Simulation summary

| crystal | symmetry | functional | heat capacity at constant pressure at 300 K (r2SCAN) [J/(mol K)] |
|---|---|---|---|
| Ag2Sc3AsTe4 | R-3m | r2SCAN+rVV10, quasi-harmonic to first order, at constant pressure, with the electrons' part, if any | 244 |